Computed values

At the PET-OMat-S (machine-learned potential) level, Pb4GeSn3 (space group P2) shows a mean atomic volume of 38.3 A^3/atom. According to r2SCAN, YAg$_{3}$F$_{7}$ (space group Cm, monoclinic) has a mean atomic volume of 15.1 A^3/atom. At the PBEsol level, Mn3Cu2Cd3 (space group Immm) shows a mean atomic volume of 15.4 A^3/atom. According to r2SCAN, BiPd2O4 (space group P-1) has a mean atomic volume of 12.9 A^3/atom. According to HSE06+D3, BaCdPo$_{2}$ (space group Pnma, orthorhombic) has a mean atomic volume of 36.0 A^3/atom. According to r²SCAN+D3, scacchite (MnCl$_{2}$) (space group R$\bar{3}$m, rhombohedral) (remark: D3 may have made this false) has a mean atomic volume of 22.5 A^3/atom. According to r²SCAN+rVV10, Sr2Pt4SnBi3 (space group P-4m2) has a mean atomic volume of 24.7 A^3/atom. At the PBE0 level, LiBeVO$_{4}$ (space group I$\bar{4}$, tetragonal) shows a mean atomic volume of 11.1 A^3/atom. At the r²SCAN+rVV10 level, Ce$_{3}$SbTe$_{2}$ (space group P$\bar{3}$m1, trigonal) shows a mean atomic volume of 33.1 A^3/atom. At the PBEsol level, Ba2SrCaC4O12 (space group Pm, monoclinic) shows a mean atomic volume of 13.7 A^3/atom. According to r2SCAN, Ca$_{3}$Rh$_{2}$H$_{12}$ (space group P$\bar{3}$m1, trigonal) has a mean atomic volume of 10.0 A^3/atom. At the r²SCAN+rVV10 level, ordered Hg$_{0.5}$Zn$_{0.5}$Se (space group I$\bar{4}$2d, tetragonal) shows a mean atomic volume of 25.4 A^3/atom. According to PET-OMat-S (machine-learned potential), InAu$_{2}$AsS$_{4}$ (space group P1, triclinic) (6 GPa) has a mean atomic volume of 20.5 A^3/atom. At the GAM level, Ga$_{5}$Al$_{2}$P$_{3}$Sb$_{4}$ (space group R3m, rhombohedral) (4.5 GPa) shows a mean atomic volume of 24.6 A^3/atom. At the r2SCAN level, Rh$_{2}$Ir (space group Cmcm, orthorhombic) shows a mean atomic volume of 13.9 A^3/atom. According to PBEsol, Pb$_{2}$Zn$_{2}$SSe$_{3}$ (space group Pm, monoclinic) has a mean atomic volume of 23.1 A^3/atom.